According to DFT (r2SCAN), the (10-10) surface plane of Mn-Cu-Ga compound MnCuGa (P-62m) (d_slab = 14.1 Å) has a density of states within about 0.2 eV of the Fermi level of 0.447 states/eV per atom, a spin polarisation near the Fermi level of -33.43 % and a largest spin moment on one atom of 4.080 μB.

According to DFT (r2SCAN), rhombohedral Sb (sheared by +1.12% between the [1-100] and [0001] axes) has a density of states within about 0.2 eV of the Fermi level of 0.052 states/eV per atom, an energy relative to the unstrained cell of 0.368 meV/atom and a shear stress of 0.310 GPa.

At the BEEF-vdW level, the (110) surface plane of Ti-Ga compound Ti2Ga3 (P4/m) (d_slab = 4.4 Å) shows a density of states within about 0.2 eV of the Fermi level of 1.382 states/eV per atom.

At the DFT (r2SCAN) level, the W-Ru-Ir compound WRuIr2 (Cmcm) shows a density of states within about 0.2 eV of the Fermi level of 0.386 states/eV per atom, a shear modulus (Hill average) of 223.6 GPa, a Young's modulus (Hill average) of 558.4 GPa, a Poisson's ratio (Hill average) of 0.249, a longitudinal speed of sound in a polycrystal of 5.860 km/s and a transverse speed of sound in a polycrystal of 3.389 km/s.

According to vdW-DF3-opt1, the Ti-Ag-Al compound Ti4AgAl5 (P4/mmm) has a density of states within about 0.2 eV of the Fermi level of 0.744 states/eV per atom.

According to DFT (r2SCAN), the (100) surface plane of Rh-Au-Cu compound RhAu3Cu4 (C2/m) (d_slab = 4.0 Å) has a density of states within about 0.2 eV of the Fermi level of 0.542 states/eV per atom.

According to DFT (PBEsol), SrMoO3 (Imma) (remark: doubtful) has a density of states within about 0.2 eV of the Fermi level of 0.385 states/eV per atom.

At the r2SCAN+SOC level, BaGa2Si2 (barium gallium silicide) (Cmcm) shows a density of states within about 0.2 eV of the Fermi level of 0.132 states/eV per atom.

According to DFT (r2SCAN), the Hg-In-Bi compound Hg2InBi5 (Cm) has a density of states within about 0.2 eV of the Fermi level of 0.405 states/eV per atom.

At the hybrid DFT (HSE06) level, the (11-20) surface plane of Pt-Cu-Zn compound Pt2CuZn (R-3m) (d_slab = 8.3 Å) shows a density of states within about 0.2 eV of the Fermi level of 0.325 states/eV per atom.

At the hybrid DFT (HSE06) level, the (110) surface plane of Y2ZrSb3 (yttrium zirconium antimonide) (I4/mmm) (d_slab = 12.0 Å) shows a density of states within about 0.2 eV of the Fermi level of 0.278 states/eV per atom.

At the AM05 level, Ta2WNbP4 (tantalum tungsten niobium phosphide) (P-6m2) shows a density of states within about 0.2 eV of the Fermi level of 0.316 states/eV per atom.

According to vdW-DF-cx, SrLaAg2Si2 (strontium lanthanum silver silicide) (P-3m1) has a density of states within about 0.2 eV of the Fermi level of 0.702 states/eV per atom.

According to rev-vdW-DF2, the Mo-Pt compound MoPt2 (I4/mmm) (lattice parameters set to TaPt2 values) (remark: doubtful: the average over energy may be far from the value at the Fermi level itself, and can even change the other way) has a density of states within about 0.2 eV of the Fermi level of 0.850 states/eV per atom.

At the DFT (PBEsol) level, ZrTiSi (zirconium titanium silicide) (P4/nmm) shows a density of states within about 0.2 eV of the Fermi level of 0.850 states/eV per atom.

According to DFT (LDA), Ge9C (R3m) (-0.8% uniaxial deformation along [0001]) has a density of states within about 0.2 eV of the Fermi level of 0.074 states/eV per atom.

According to r2SCAN+D3(BJ)-ATM, the (010) surface of YScGe2 (Pmc21) (11.1 Å film) has a density of states within about 0.2 eV of the Fermi level of 0.645 states/eV per atom.

At the DFT (PBEsol) level, Y2Ru3Au (R-3m) (on the lattice of Y2Ru3Cu) shows a density of states within about 0.2 eV of the Fermi level of 1.036 states/eV per atom.

At the mBEEF level, Ti5Ni3 (Im-3m) shows a density of states within about 0.2 eV of the Fermi level of 1.568 states/eV per atom.

At the r2SCAN+D3(BJ)-ATM level, the (111) surface plane of Y6In2N (yttrium indium nitride) (Fm-3m) (d_slab = 5.5 Å) shows a density of states within about 0.2 eV of the Fermi level of 1.202 states/eV per atom.

At the hybrid DFT (HSE06) level, the Hf-Au-Cu-In compound HfAuCuIn (F-43m) shows a density of states within about 0.2 eV of the Fermi level of 0.279 states/eV per atom and a mean Fermi velocity of 8.601 10⁵ m/s.

According to SCAN, the Hf-Rh-Co compound HfRh2Co (P4/mmm) has a density of states within about 0.2 eV of the Fermi level of 0.571 states/eV per atom, a mean Fermi velocity of 4.252 10⁵ m/s, a spin polarisation near the Fermi level of -31.70 % and a largest spin moment on one atom of 2.049 μB.

According to HISS, the (100) surface plane of Mo-Ru-Al compound MoRu4Al3 (I4/mmm) (d_slab = 4.2 Å) has a density of states within about 0.2 eV of the Fermi level of 0.485 states/eV per atom.

According to DFT (LDA), the Ni-Au-Pd-In compound NiAuPd3In (P-6m2) has a density of states within about 0.2 eV of the Fermi level of 0.517 states/eV per atom.

At the AM05 level, TiMnCo4 (F-43m) (-1.5% biaxial strain in the (001) plane) shows a density of states within about 0.2 eV of the Fermi level of 1.206 states/eV per atom, a spin polarisation near the Fermi level of -35.32 % and a largest spin moment on one atom of 3.132 μB.

At the rev-vdW-DF2 level, the Ti-Pt-In compound Ti6PtIn (Pm-3) (under 3 GPa pressure) shows a density of states within about 0.2 eV of the Fermi level of 1.190 states/eV per atom.

According to DFT (PBEsol), the V-Mn compound V4Mn5 (I4/mmm) has a density of states within about 0.2 eV of the Fermi level of 0.974 states/eV per atom.

According to rev-vdW-DF2, Ge3Se2S (Amm2) has a density of states within about 0.2 eV of the Fermi level of 0.074 states/eV per atom.

At the DFT (r2SCAN) level, CsCl-type RhIn (Pm-3m) ((110) biaxial strain, ε = +0.5%) shows a density of states within about 0.2 eV of the Fermi level of 0.578 states/eV per atom, a mean Fermi velocity of 3.937 10⁵ m/s, an energy relative to the unstrained cell of 0.422 meV/atom and a mean in-plane stress, positive in tension of 1.041 GPa.

According to HSE06+D3(BJ), Ta2MoS5Se (Cm) (sheared by +1.5% between the [100] and [010] axes) has a density of states within about 0.2 eV of the Fermi level of 0.440 states/eV per atom, an energy relative to the unstrained cell of 1.013 meV/atom and a shear stress of 1.239 GPa.

According to DFT (LDA), Nb5In (P4/mmm) (+1.2% biaxial strain in the (001) plane) has a density of states within about 0.2 eV of the Fermi level of 0.785 states/eV per atom.

According to MS1, Sc5RuAg4 (P4/mmm) has a density of states within about 0.2 eV of the Fermi level of 0.661 states/eV per atom.